DFT results

We ran r2SCAN on a (100)-oriented surface of Sr₆Sc₂Al₄O₁₅ [C2, No. 5] (O termination above O and Al, from the bulk band edges) and found that its E_vac − E_VBM is 6.73 eV.

We ran HSE06 on a (0001)-oriented surface of Ba₂Mg(BO₃)₂ [R3̄m, No. 166] (Ba termination above BO₃, from the bulk band edges) and found that its E_vac − E_VBM is 4.40 eV.

When a (201)-oriented surface of alpha-strontium metatantalate is calculated with r2SCAN, the E_vac − E_VBM is 6.00 eV.

We ran HSE06 on a (101̄7)-oriented surface of calcite-type scandium borate (a half-occupied layer of ScO₂ termination above BO, from the bulk band edges) and found that its E_vac − E_VBM is 8.29 eV.

We ran HSE06 on a (110)-oriented surface of Cu₂CdGeTeSe₃ [Cm, No. 8] (a half-occupied layer of Te termination above Cu, from the bulk band edges) and found that its E_vac − E_VBM is 5.63 eV.

We ran HSE06 on a (011̄2)-oriented surface of Mn₂AlCr₃Se₈ [R3̄m, No. 166] (a half-occupied layer of Mn termination above 2 Se and AlCr, from the bulk band edges) and found that its E_vac − E_VBM is 5.76 eV.

We ran HSE06 on a (0001)-oriented surface of Sr₂CuAgAs₂ [P6̄m2, No. 187] (a half-occupied layer of Sr termination above CuAs, from the bulk band edges) (remark: The ionisation energy lies outside the usual range, so it may be wrong) and found that its E_vac − E_VBM is 1.42 eV.

We ran HSE06+D3(BJ) on a two-dimensional crystal of Zr₂Pt₃Se₁₀ [C2/m, No. 12] (number of layers: 1) and found that its E_vac − E_VBM is 5.75 eV.

We ran HSE06 on a (001)-oriented surface of Ca₂FeGaO₅ [Pnma, No. 62] (2 O termination above O, from the bulk band edges) and found that its E_vac − E_VBM is 6.31 eV.

When a (201̄)-oriented surface of In₄Sn₃O₁₂ [P1, No. 1] (2 O termination above 2 O and O, from the bulk band edges) is calculated with r2SCAN, the E_vac − E_VBM is 7.43 eV.

We ran HSE06 on the (0001) surface of SrRhTeO6 [P312] (ending in half a plane of Sr over 3 O, from the bulk band edges) and found that its E_vac − E_VBM is 4.51 eV.

When the (0001) surface of BiGeSe3 [R-3] is calculated with r²SCAN+rVV10, the E_vac − E_VBM is 5.71 eV.

When the (100) surface of NdZnAsO [P4/nmm] (ending in NdZnAsO over NdZnAsO, from the bulk band edges) is calculated with HSE06 (remark: 4f levels left out), the E_vac − E_VBM is 4.08 eV.

We ran r2SCAN on a (100)-oriented surface of DyNiBi [F4̄3m, No. 216] (Ni termination above DyBi, from the bulk band edges) (remark: 4f levels left out) and found that its E_vac − E_VBM is 3.74 eV.

We ran r²SCAN+D3(BJ)-ATM on neutral Se on the Te site (Se_Te) (site 1 of 3) in a sheet of InGa₅Te₃Se₃ (simulation box of 36 atoms) and found that its E_vac − E_VBM is 5.52 eV.

We ran r2SCAN on a (112̄0)-oriented surface of Mg₃Ga₂S₆ [R3, No. 146] (Ga₂S₃ termination above S, from the bulk band edges) and found that its E_vac − E_VBM is 6.59 eV.

When a (001)-oriented surface of anhydrite (calcium sulfate) (O termination above CaSO₂, from the bulk band edges) is calculated with r2SCAN, the E_vac − E_VBM is 7.74 eV.

When the (010) surface of FeSn(PO4)2 [P21/m] (ending in 2 O over FeSnP2O4, from the bulk band edges) is calculated with HSE06, the E_vac − E_VBM is 6.88 eV.

When a (112)-oriented surface of cristobalite-like boron phosphate (a half-occupied layer of O termination above BP, from the bulk band edges) is calculated with r2SCAN, the E_vac − E_VBM is 11.34 eV.

When the (010) surface of AgMnO4 [P21/c] (12.5 Å film) is calculated with PBEsol, the E_vac − E_VBM is 6.32 eV.

When a (100)-oriented surface of AcAs [Fm3̄m, No. 225] is calculated with r2SCAN, the E_vac − E_VBM is 3.69 eV.

We ran r2SCAN on a (101̄)-oriented surface of double perovskite Sr₂YOsO₆ (O termination above O and O, from the bulk band edges) and found that its E_vac − E_VBM is 4.47 eV.

We ran HSE06 on a (110)-oriented surface of Ge₂SiS₄ [P2₁/c, No. 14] (GeS termination above S, from the bulk band edges) and found that its E_vac − E_VBM is 6.20 eV.

When the (210) surface of MgNiO2 [P4/mmm] (ending in NiO over MgO, from the bulk band edges) is calculated with r²SCAN+U, the E_vac − E_VBM is 5.65 eV.